First-principles data

DFT (r2SCAN) gives sodium iron bismuth oxide (NaFe2BiO6) (space group R3, rhombohedral) a net magnetization of 0.80 μB per atom. PBE0 predicts that tantalum replacing tin adjacent to nitrogen replacing oxygen (Ta_Sn–N_O) in tetragonal rutile SnO2 has a pairing energy (positive = bound) for N_O⁰ + Ta_Sn⁺ → (N_O-Ta_Sn)⁺ of -0.17 eV and a pairing energy (positive = bound) for N_O⁻ + Ta_Sn⁺ → (N_O-Ta_Sn)⁰ of 0.78 eV. r2SCAN+rVV10 gives intermetallic BaCaBi (space group I4/mmm, tetragonal) an αs (opaque sample) of 65 %, a visible light transmission (VLT) through a 10 nm film of 41 %, a spectral width of the hyperbolic regime of 0.00 eV and an interband ε2 averaged over 800–2500 nm of 5.2. DFT (r2SCAN) gives K3OsBr2F6 (space group C2/m) an avg. Bader vol. (K) of 22.0 Å^3, an avg. Bader vol. (Os) of 10.6 Å^3, an avg. Bader vol. (Br) of 46.7 Å^3 and an avg. Bader vol. (F) of 17.1 Å^3. r2SCAN + SOC gives CaZn7O8 (space group P3m1) a σ/τ at zero doping and T = 900 K of 0.00076 ×10¹⁸ per Ω m s. hybrid DFT (HSE06) gives oxygen replacing nitrogen (O_N) in beta-Si3N4 (remark: the host may rearrange around O_N(-3); some electrons of O_N(-3) may be the host's own) a metastable (2−/3−) level relative to the valence band maximum of 4.42 eV and a metastable (2−/3−) level's depth below the conduction band minimum of 1.36 eV. DFT (r2SCAN) predicts that barium indium iridium oxide (BaInIrO6) (space group P312, trigonal) has an abs(m_spin) on Ir (SOC) of 0.63 Bohr magnetons. DFT (r2SCAN) gives strontium bismuth platinum oxide (Sr4BiPt4O11) (space group P-1, triclinic) a ΔE_hull of 2 meV atom⁻¹, an E_coh of 4.94 eV atom⁻¹, a calculated density of 8.74 g/cc and an E_form (SOC) of -1.756 eV atom⁻¹. r2SCAN+U gives Li2CoMn3O8 (space group R-3m) a calculated density of 4.36 g/cc. DFT (r2SCAN) predicts that Ta2WRu5B2 (space group P4/mbm) has an enthalpy of formation of -0.46 eV atom⁻¹. r2SCAN+rVV10 gives Br1 Ca1 H1 S1 (space group P63mc, hexagonal) an electron DOS mass mde of 2.1 m0, a conduction-band effective DOS at 300 K of 7.8e+19 per cm³, an energy separation between the two lowest conduction bands of 0.11 eV, a hole effective mass of 2.5 m0, a density-of-states mass md* for holes of 3.9 m0 and a 300 K effective density of valence-band states NV of 1.9e+20 per cm³. DFT (r2SCAN) gives Al2 Rb2 S1 Se3 (space group P1, triclinic) a shear modulus (VRH average) of 8.15 GPa, a polycrystalline Young's modulus (Hill) of 20.97 GPa, a Poisson's ratio (Hill) of 0.287, a polycrystalline longitudinal sound velocity of 2.881 km/s, a polycrystalline transverse sound velocity of 1.575 km/s and a Debye characteristic temperature from elastic data of 166.1 K. DFT (r2SCAN) predicts that intermetallic Mg4In4Sn5 (space group I4/m, tetragonal) has an avg. Bader vol. (Mg) of 8.6 Å^3, an avg. Bader vol. (In) of 28.9 Å^3 and an avg. Bader vol. (Sn) of 34.1 Å^3. r2SCAN+U shifted to the HSE06 gap predicts that AcCrMoO6 (space group P312) has an ordinary refractive index at 589 nm of 2.37 and a refractive index nc at 589 nm of 2.24. DFT (r2SCAN) gives intermetallic CaCu2Zn (space group P63/mmc, hexagonal) an avg. Bader vol. (Ca) of 15.4 Å^3, an avg. Bader vol. (Cu) of 19.9 Å^3 and an avg. Bader vol. (Zn) of 19.6 Å^3. DFT (r2SCAN) predicts that strontium manganese iron arsenide (SrMnFeAs2) (space group I-4m2, tetragonal) has a bulk modulus B0 of 56 GPa.